[DFT-r2SCAN] CuK2C2O6 (space group Fdd2, no. 43), at a pressure of 9 GPa (remark: doubtful: the result may have an error that comes from the set-up or the analysis): m_h* (harmonic average over directions) = 4.562 mₑ
[r²SCAN + SOC] CuTe2Br (space group P2_1/c, no. 14): valence-band spin splitting = 0.00 meV, valence-band spin-splitting constant = 0.00 eV Å, magnitude of the conduction-band spin splitting = 0.00 meV, k-linear conduction-band spin-splitting coefficient = 0.00 eV Å
[r²SCAN + SOC] ZrCu2Se3 (space group C2/m, no. 12) (remark: The undoped crystal's own electrons and holes change the coefficient by 10 μV/K or more up to 10¹⁸ per cm³ at 600 K and up to 10¹⁹ at 900 K, and the second set's often at heavier doping and lower temperature too. Those values, of which some even have their sign reversed, hang on the gap, and on giving electrons and holes the same relaxation time. r2SCAN usually makes a gap too narrow): intrinsic thermopower at room temperature with a scattering rate proportional to the density of states = 297 μV K⁻¹, intrinsic thermopower at 600 K with a scattering rate proportional to the density of states = -65 μV K⁻¹, intrinsic thermopower at 900 K with a scattering rate proportional to the density of states = -162 μV K⁻¹
[Eliashberg theory (on r²SCAN's linear response, with PBEsol's spin-orbit correction)] Zr8Re (space group C2/m): linear specific heat coefficient γ_el (r2SCAN, incl. any SOC correction) = 32.87 mJ/(mol K²), T_c (anisotropic Eliashberg, r2SCAN, any SOC correction included) = 4.1 K, EPC constant λ = 0.71, isotropic Eliashberg T_c = 3.9 K, r2SCAN Fermi-surface spread of the superconducting gap Δ_k, including any spin-orbit correction = 20 %, clean-limit London penetration depth (r2SCAN, with any spin-orbit correction) = 89 nm
[r²SCAN+rVV10] ZrTeSeS (space group P2_1/m, no. 11): calculated band gap of the monolayer = 0.11 eV, calculated smallest direct gap of the isolated layer = 0.24 eV, calculated monolayer band gap with spin-orbit coupling = 0.18 eV
[r²SCAN+rVV10] GdCsS2 (space group R-3m, no. 166), (10-11) face, a half layer of Cs termination above S, from the bulk band edges: surface electron affinity = 1.81 eV
[DFT-r2SCAN] Hf3PtCu2 (space group P-3m1): bulk modulus B = 148 GPa
[DFT-r2SCAN] Sn2Zr2Sc (space group P4/mbm, no. 127), 119Sn Mössbauer spectroscopy: tin isomer shift referenced to SnO2 or CaSnO3 = 1.73 mm/s, quadrupole splitting (QS) at the Sn site = -0.74 mm/s, EFG tensor eigenvalue V_zz for Sn = 8.86 ×10²¹ V/m², EFG asymmetry (Sn) = 0.15
[GFN1-xTB (tight binding)] TiS3 (space group Cmcm, no. 63), biaxially strained by +1.5% in the (010) plane, cell otherwise fixed (remark: doubtful: it relaxed to a cell whose proportions differ from the given one's by over 8%): lowest zone-center optical phonon frequency (negative if imaginary) = 97.76 cm⁻¹
[r²SCAN+rVV10] tetragonal PdHg(110)/monoclinic Te2O5(001) interface: minimum interfacial distance = 2.28 Å, interface dipole = -0.654 eV
[r²SCAN+rVV10] Cu3TaTe2Se2 (space group Cmm2): bulk modulus B = 40 GPa
[r²SCAN + SOC] Ti2SrO5 (space group Cmcm, no. 63), valence-band holes: thermopower S with 1e+18 carriers/cm³ at 900 K = 754 μV K⁻¹, thermopower S with 1e+19 carriers/cm³ at 900 K = 556 μV K⁻¹, thermopower S with 1e+20 carriers/cm³ at 900 K = 358 μV K⁻¹, thermopower S with 1e+21 carriers/cm³ at 900 K = 171 μV K⁻¹
[r²SCAN+rVV10] AsSeI (space group P2_1/c, no. 14): bulk modulus (K) = 13.6 GPa
[DFT-r2SCAN] BaMgAg (space group Pnma): absolute value of eQV_zz/h at the magnesium nucleus = 1.35 MHz, max. NQR freq. (Mg) = 0.392 MHz, EFG tensor eigenvalue V_zz for Ag = 8.64 ×10²¹ V/m², EFG asymmetry (Ag) = 0.77
[r²SCAN + SOC] GaInSr2O5 (space group Cmc2_1, no. 36), valence-band holes: thermopower S with 1e+18 carriers/cm³ at 600 K = 788 μV K⁻¹, thermopower S with 1e+19 carriers/cm³ at 600 K = 589 μV K⁻¹, thermopower S with 1e+20 carriers/cm³ at 600 K = 391 μV K⁻¹, thermopower S with 1e+21 carriers/cm³ at 600 K = 194 μV K⁻¹
[DFT-r2SCAN] AgCu4Mg5 (space group P4/mmm, no. 123): formation enthalpy = -0.09 eV per atom
[r²SCANh] In16Zn7CuO32 (space group P-43m, no. 215): formation enthalpy = -1.72 eV per atom
[DFT-r2SCAN] CuAuAl (space group I4mm): d_NN(Cu–Al) = 2.60 Å, d_NN(Cu–Au) = 2.69 Å
[r²SCAN+rVV10] MgAg2GeSe4 (space group I-4, no. 82), at a temperature of 300 K: median mean free path Λ of thermal energy carriers = 2.3 nm, median group velocity v_g of the heat carriers = 1.2 km/s, τ_median of heat-conducting phonons = 2.0 ps
[DFT-r2SCAN] ScIrSi (space group P-62m): density of states at the Fermi energy including spin-orbit interaction = 0.27 per eV per atom, cohesive energy including spin-orbit coupling = 6.19 eV per atom
[r²SCAN with HSE06 band edges] Ruddlesden-Popper Zn2K3F7, S_F, Wyck. 4e, frac. coords 0 0 0.31, defect's lowest-energy growth limit (remark: further charges may be stable): formation energy E_f of the defect with charge 0 for a Fermi level at the top of the valence band = 2.49 eV, formation energy E_f of the defect with charge -1 for a Fermi level at the top of the valence band = 5.85 eV
[DFT-HSE06] AgEuCeTe3 (space group Cmcm, no. 63): calculated band gap E_g = 1.35 eV
[r²SCAN+rVV10] CuPS4 (space group C2/c, no. 15): elastic tensor component C44 = 5.7 GPa, elastic tensor component C55 = 22.5 GPa, elastic tensor component C66 = 3.0 GPa, elastic tensor component C15 = 41.1 GPa, elastic tensor component C25 = -0.5 GPa, elastic tensor component C35 = 8.5 GPa
[r²SCAN+rVV10] ZrI2Cl (space group Amm2): hole effective mass along the a axis = 0.11 mₑ, m_h* along c = 8.2 mₑ, hole effective mass along the b axis = 19 mₑ
[r²SCAN+rVV10] TlKGeS3 (space group C2/m, no. 12): energy spacing of the two uppermost valence bands = 0.18 eV
[DFT-r2SCAN] TaW2Mo (space group Immm): net magnetization = 0.00 Bohr magnetons per atom
[DFT-r2SCAN] Pb3GeO5 (space group P21): largest electro-optic tensor element r_ij = 1.52 pm/V, max. electro-optic FOM (n³r) = 16.9 pm/V, largest electro-optic n³r normalised to the permittivity along the field = 0.88 pm/V
[DFT-r2SCAN] Ir5NiFe2 (space group I4/mmm, no. 139): plasma frequency ω_p = 4.04 eV, rms Fermi velocity ⟨v_F²⟩^(1/2) = 3.21 ×10⁵ m/s, product of resistivity and mean free path = 11.1 ×10⁻¹⁶ Ω m², min. plasma freq. = 2.88 eV, largest principal value of ω_p = 4.51 eV, ρλ product along the best axis = 9.14 ×10⁻¹⁶ Ω m²
[DFT-r2SCAN] ZnAg2F8 (space group P2_1/c, no. 14): formation energy relative to the convex hull = 0.0 meV/atom, cohesive energy = 2.86 eV per atom, ρ_calc = 4.88 g cm⁻³
[DFT-r2SCAN] ZrLuSb (space group I4/mmm, no. 139) (remark: metallic, and in good metals electrons carry most of the heat): Pugh's ductility index (B/G) = 2.03, v_l = 4.03 km/s, shear sound velocity = 2.20 km/s, average acoustic velocity = 2.45 km/s, Debye temperature T_D = 252 K, κ_L,min = 0.56 W/mK
[DFT-HSE06] Cs2Al7Sb5 (space group P-4m2): ρ_calc = 3.95 g cm⁻³, energy above the lowest-energy combination of other phases = 102 meV/atom
[r²SCAN + SOC] Pt3NaO4 (space group Pm-3n, no. 223) (remark: The undoped crystal's own electrons and holes change the coefficient by 10 μV/K or more up to 10²¹ per cm³ at 300 K, up to 10²¹ at 600 K and up to 10²¹ at 900 K, and the second set's often at heavier doping and lower temperature too. Those values hang on the overlap, and on giving electrons and holes the same relaxation time. r2SCAN can close a real gap): electrical conductivity per relaxation time σ/τ of the undoped material at room temperature = 330 ×10¹⁸ per Ω m s, electrical conductivity per relaxation time σ/τ of the undoped material at 600 K = 320 ×10¹⁸ per Ω m s, electrical conductivity per relaxation time σ/τ of the undoped material at 900 K = 320 ×10¹⁸ per Ω m s